Simulation summary

DFT (r2SCAN) run on monoclinic Hf3ScGe4 [Pm] finished: interband ε2 (3 eV) = 15, interband ε2 (5 eV) = 12
r2SCAN+rVV10 run on amorphous In19Ge49Te32 (remark: a learned potential made the glass; this method failed its lab check; its conductivities tend to be low) finished: Allen-Feldman thermal conductivity (100 K) = 0.175 W/(m K), Allen-Feldman thermal conductivity (150 K) = 0.187 W/(m K), Allen-Feldman thermal conductivity (200 K) = 0.191 W/(m K), Allen-Feldman thermal conductivity (250 K) = 0.193 W/(m K), Allen-Feldman thermal conductivity (400 K) = 0.196 W/(m K), Allen-Feldman thermal conductivity (500 K) = 0.197 W/(m K)
DFT (PBEsol) run on trigonal RhTaP [P31m], neutral rhodium-on-phosphorus antisite defect (RhP) (9-fold site), 27-atom cell, chemical potentials of the pure elements finished: formation energy = 2.05 eV
DFT (r2SCAN) run on cubic CoTa3 [Pm-3n] finished: field gradient Vzz (Ta) = 26.7 ×10²¹ V/m², field gradient's asymmetry (Ta) = 0.02, quadrupole coupling size (Ta) = 2043 MHz, highest NQR line (Ta) = 438 MHz, field gradient Vzz (Co) = -0.43 ×10²¹ V/m², field gradient's asymmetry (Co) = 0.66
r2SCAN+rVV10 run on Fm-3m KF(100) on Cmc21 BaZnF4(110) finished: work of separation = 0.565 J/m², shortest distance across = 2.05 Å, interface dipole = -1.78 eV
DFT (r2SCAN) run on monoclinic CuY2Ge [P21/m] finished: volume = 22.4 Å³ per atom
DFT (r2SCAN) run on Zn2MoO4(Se0.7Te0.3O3) [P21], statistically disordered mixed crystal finished: mean nearest neighbour distances (Se–O) = 1.72 Å, mean nearest neighbour distances (Te–O) = 1.89 Å
r2SCAN+rVV10 run on monoclinic NaCs5Cl6 [C2/m] finished: field gradient Vzz (Na) = 0.168 ×10²¹ V/m², field gradient's asymmetry (Na) = 0.14, quadrupole coupling size (Na) = 0.422 MHz, highest NQR line (Na) = 0.212 MHz
DFT (r2SCAN) run on hexagonal dihafnium sulfide (Hf2S) [P63/mmc] finished: redness a* less yellowness b* = -1.5
DFT (r2SCAN) run on TaCo4Al3 [I4/mmm] finished: volume = 12.2 Å³ per atom
DFT (r2SCAN) run on orthorhombic PdNa2O2 [Cmc21] finished: distance to the next valence band = 0.00 eV
DFT (r2SCAN) run on tetragonal Ni2NdGe2 [I4/mmm] finished: shear modulus = 54 GPa, Young's modulus = 142 GPa
DFT (r2SCAN) run on U2W3Si4 [P21/c] finished: states at Fermi level with spin-orbit coupling = 0.63 per eV per atom
DFT (r2SCAN) run on tetragonal GaIn4La5 [P4/mmm] finished: resistivity times mean free path along worst axis = 44.8 ×10⁻¹⁶ Ω m²
r2SCAN+U run on orthorhombic CuBiAgO4 [Imma] finished: electrons per atom (filled shells, Ag 4d) = 9.8, band centre from the Fermi level (filled shells, Ag 4d) = -1.72 eV, electrons per atom (filled shells, Bi 6s) = 1.1, band centre from the Fermi level (filled shells, Bi 6s) = -9.82 eV, electrons per atom (filled shells, Bi 6p) = 1.1, band centre from the Fermi level (filled shells, Bi 6p) = -5.00 eV
DFT (r2SCAN) run on K6ZnF12 [R-3] finished: magnetisation = 0.13 T, spin polarisation at Fermi level = -100 %
DFT (r2SCAN) run on monoclinic Al2Au6Mn [C2/m] finished: field gradient Vzz (Mn) = -1.61 ×10²¹ V/m², field gradient's asymmetry (Mn) = 0.96, quadrupole coupling size (Mn) = 12.8 MHz, highest NQR line (Mn) = 3.42 MHz, field gradient Vzz (Al) = 0.73 ×10²¹ V/m², field gradient's asymmetry (Al) = 0.81
DFT (r2SCAN) run on hexagonal Al3PtMg3Ge2 [P-62m] finished: nearest neighbours (Pt–Al) = 2.59 Å, nearest neighbours (Al–Ge) = 2.61 Å, nearest neighbours (Mg–Pt) = 2.71 Å
DFT (r2SCAN) run on orthorhombic RuMn3 [Cmcm] finished: shear modulus = 59.6 GPa, Young's modulus = 154 GPa, Poisson ratio = 0.30, density = 7.96 g/cm³, hydrostatic bulk modulus = 126 GPa, universal anisotropy index = 1.5
r2SCAN+U run on triclinic CoBa2F6 [P-1] finished: elastic constant (C44) = 32.7 GPa, elastic constant (C55) = 33.1 GPa, elastic constant (C66) = 42.5 GPa, elastic constant (C14) = 0.2 GPa, elastic constant (C15) = 0.5 GPa, elastic constant (C16) = -0.2 GPa
hybrid DFT (HSE06) run on CsRb2FeCl5 [I4/mcm] finished: sizes of the largest moments within atomic spheres (Fe) = 3.49 μB
DFT (r2SCAN) run on rhombohedral Cu5Ag [R32] finished: density of states within about 0.2 eV of the Fermi level = 0.315 states/eV per atom, Drude plasma energy (mean over directions) = 8.326 eV, Drude plasma energy (in the basal plane) = 8.545 eV, Drude plasma energy (along c) = 7.870 eV, resistivity times mean free path, ρλ (mean over directions) = 7.544 10⁻¹⁶ Ω m², resistivity times mean free path, ρλ (in the basal plane) = 7.081 10⁻¹⁶ Ω m²
r2SCAN+U run on FrGdW2O8 [C2/c] finished: field gradient Vzz (Fr) = 11.0 ×10²¹ V/m², field gradient's asymmetry (Fr) = 0.43, field gradient Vzz (Gd) = 11.2 ×10²¹ V/m², field gradient's asymmetry (Gd) = 0.85, quadrupole coupling size (Gd) = 345 MHz, highest NQR line (Gd) = 192 MHz
r2SCAN with spin–orbit coupling run on tetragonal Ca2SrBN3 [P4/mmm] (remark: The undoped crystal's own electrons and holes change the coefficient by 10 μV/K or more up to 10¹⁹ per cm³ at 600 K and up to 10¹⁹ at 900 K, and the second set's often at heavier doping and lower temperature too. Those values, of which some even have their sign reversed, hang on the gap, and on giving electrons and holes the same relaxation time. r2SCAN usually makes a gap too narrow. HSE06 gives these bands a gap of 0.87 eV) finished: undoped Seebeck coefficient with scattering by density of states (300 K) = -734 μV/K, undoped Seebeck coefficient with scattering by density of states (600 K) = -389 μV/K, undoped Seebeck coefficient with scattering by density of states (900 K) = -271 μV/K
DFT (r2SCAN) run on monoclinic InAu6Hf2 [C2/m] finished: interband ε2 (3 eV) = 16, interband ε2 (5 eV) = 9.6
DFT (r2SCAN) run on rhombohedral HfGdN2 [R-3m] finished: states at the Fermi level per eV per atom of its element (Gd 5d) = 0.39, states at the Fermi level per eV per atom of its element (Gd 4f) = 0.066, states at the Fermi level per eV per atom of its element (Hf 5d) = 0.32, states at the Fermi level per eV per atom of its element (N 2p) = 0.078
DFT (r2SCAN) run on Nb2V3Ni [R-3m] finished: mean Bader charge (Nb) = 0.53 e, mean Bader charge (V) = 0.09 e, mean Bader charge (Ni) = -1.34 e
r2SCAN+rVV10 shifted to the HSE06 gap run on RbSb2Cl7 [P-1] finished: refractive index at long wavelengths = 1.96, electronic permittivity = 3.84, refractive index at 589 nm = 2.03, birefringence at long wavelengths = 0.066, birefringence at 589 nm = 0.079, Abbe number = 19
DFT (r2SCAN) run on tetragonal ZnAuPtMn [P4mm] finished: nearest neighbours (Pt–Zn) = 2.66 Å, nearest neighbours (Mn–Pt) = 2.69 Å, nearest neighbours (Au–Zn) = 2.78 Å
DFT (r2SCAN) run on rhombohedral Zn15Cu2Zr2 [R-3m] finished: plasma frequency = 3.98 eV, rms Fermi velocity = 5.78 ×10⁵ m/s, resistivity times mean free path = 18.9 ×10⁻¹⁶ Ω m², lowest plasma frequency = 3.93 eV, highest plasma frequency = 4.07 eV, resistivity times mean free path along best axis = 18.7 ×10⁻¹⁶ Ω m²
r2SCAN+rVV10 run on rock salt-structured TaN(001)–In(101) interface finished: contact angle = 0 degrees, spacing = 2.72 Å
r2SCAN+rVV10 run on CuI2Cl [P21/m] finished: mean Bader charge (Cu) = 0.56 e, mean Bader charge (I) = 0.02 e, mean Bader charge (Cl) = -0.61 e